Computed values

DFT (r2SCAN) predicts that Th4Sb3N4 [#38] has an ε_2^inter(3 eV) of 7.7 and an ε_2^inter(5 eV) of 10.
r²SCAN+rVV10 gives Cs2K2HgAs2 [R-3m] an electron effective mass of 0.32 m_e.